Simulation summary

formula; space group; method; remark; E_f [eV per atom]; experiment
LaAgZn2; F-43m; PBEsol+SOC; -; -0.21; -
orthorhombic ThMnPo₃; Cmcm; r2SCAN+rVV10; -; -0.77; -
hexagonal Y₇Ni₃; P6₃mc; r²SCAN; -; -0.21; -
BaPdH4; Cmcm; r²SCAN; -; -0.42; -
CdCl2-type NiCl2; R-3m; rVV10; -; -0.84; formation enthalpy = -75.5 kcal/mol (298 K)
VMo3Se6Te2; P3m1; mBEEF; doubtful: it includes the strain energy of another functional's geometry; -0.53; -
tetragonal Mn₂AlZn; P4/mmm; LAK; -; -0.15; -
orthorhombic Zn₅O₄; Pmc2₁; r²SCAN; -; -1.43; -